compound	space group	functional	result
As2Te2S	R-3m, #166	DFT-HSE06	calculated least direct gap 1.09 eV
CaBO2(OH)	P21	DFT-HSE06	calculated least direct gap 6.50 eV; calculated band gap with spin-orbit coupling 6.40 eV
Tl2Cd3Cl8	C2/m, #12	r2SCAN+rVV10	calculated least direct gap 4.07 eV; calculated band gap with spin-orbit coupling 3.80 eV
RuAsTe	P21/c, #14	DFT-HSE06	calculated least direct gap 1.85 eV; calculated band gap with spin-orbit coupling 1.60 eV; calculated least direct gap with spin-orbit coupling 1.83 eV